DFT results

Calculations on monoclinic O9 S3 V1 (space group #9) with r2SCAN+U and HSE06 yield a highest longitudinal piezoelectric constant e of 0.49 C/m², an absolute value of the hydrostatic piezoelectric charge coefficient of 12.0 pC/N, a largest electromechanical coupling k_t² of 3.6 % and a maximum effective transverse piezoelectric coefficient e_31,f of 0.59 C/m².
With DFT-r2SCAN, we obtain for orthorhombic calcium gallate (space group #33) a highest longitudinal piezoelectric constant e of 0.75 C/m², a highest longitudinal piezoelectric charge constant d of 5.4 pC/N, a largest shear piezoelectric modulus d of 10.6 pC/N, an absolute value of the hydrostatic piezoelectric charge coefficient of 4.0 pC/N, a maximum g_33 over all directions of 51.7 mV m/N and a largest electromechanical coupling k_t² of 3.2 %.